Computed values

Task: estimate the DFT-HSE06 result for SrMn2P2 [Fmmm] (remark: another spin order may be lower).
Answer: magnetic moment 9.76 μB/formula unit

Task: estimate the DFT-r2SCAN result for SiN [Cmc21].
Answer: net magnetic moment 0.00 μB/formula unit

Q: What does DFT-r2SCAN give for BeGa2S4 [I-4]?
A: The total magnetic moment per formula unit is 0.00 μB.

Q: What does DFT-r2SCAN give for Sc6V24C25 [P4/m, tetragonal]?
A: The magnetic moment per formula unit is 0.00 μB.

Q: What does revPBE give for Fe3Co2Mn [P-3m1]?
A: The net moment per formula unit is 12.75 μB.

Q: What does r2SCAN+rVV10 give for KAuTe2 [P4/mbm, tetragonal]?
A: The net moment is 0.00 μB/formula unit.

Task: estimate the DFT-PBE result for NaBeAs [P6_3/mmc, hexagonal].
Answer: magnetic moment per formula unit 0.00 μB

Q: What does r2SCAN+rVV10 give for Pd2Te4Se3 [R3, rhombohedral]?
A: The net magnetic moment is 0.00 μB per formula unit.